compound  symmetry  functional  remark  result
Mg4RhAg  P4/mmm  r²SCAN  -  computed VBM–CBM gap 0.00 eV
monoclinic Tl3Mn2ZrSe6 (thallium manganese zirconium selenide)  C2/m, monoclinic  r2SCAN+rVV10  -  volume magnetization μ0M 0.36 T; P(EF) 88 %
orthorhombic intermetallic MnCo4Zn2  Cmmm, orthorhombic  r²SCAN  -  Mn local moment 3.41 μB; Zn local moment -0.04 μB
SmH2  Fm-3m  r²SCAN  -  C_abs/V of a small sphere in water (400–700 nm) 11 μm²/μm³; C_abs/V of a small sphere in water (700–1350 nm) 27 μm²/μm³
CsAgAsSe3  C2/m  r2SCAN+rVV10  -  minimum As–Se interatomic distance 2.28 Å; minimum Ag–Se interatomic distance 2.48 Å; minimum Cs–Se interatomic distance 3.66 Å
P63mc GaN(11-20) on Fd-3m C(100)  -  r2SCAN+rVV10  -  minimum atom–atom distance between film and substrate 1.30 Å
monoclinic ordered Sn0.25Ge0.75Se0.5Te0.5  Cm, monoclinic  GGA-PBEsol  without LO-TO splitting  top zone-centre optical mode 175 cm-1
trigonal SnS2(0001)/cubic Si(111) junction  -  r2SCAN+rVV10 with HSE06 band edges  -  Ev(SnS2) - Ev(Si) -1.11 eV; Ec(SnS2) - Ec(Si) 0.06 eV